Computed values

Formula, Space group, Theory, Remark, Result
CoPSe, Pmn2_1, PBEsol, -, cell volume V 86.61 Å³; number of atoms in the cell 6; volume per atom 14.43 Å³
MoScB4, P6/mmm, r2SCAN, -, cell volume V 55.20 Å³; number of atoms in the cell 6
α-PtZr, -, r2SCAN, -, cell volume V (Z = 4) 153.1 Å³
Na2WO4, Fd-3m, CHGNet 0.3.0 (machine-learned potential), -, cell volume V (56 atoms) 802.4 Å³
Pd3CaSe4, Pm-3n, r2SCAN, -, cell volume V (16 atoms) 342.1 Å³; volume per atom 21.38 Å³
Al2CaP2, R-3m, WC, -, "cell volume V (hexagonal axes, Z = 3) 317.6 Å³"
SnMoO2, C2/m, r2SCAN, -, cell volume V 117.2 Å³; number of formula units Z 2
ZnGa2In, P4/mmm, HSE06, doubtful: it relaxed to a cell whose proportions differ from the given one's by over 8%, cell volume V 81.63 Å³; number of formula units Z 1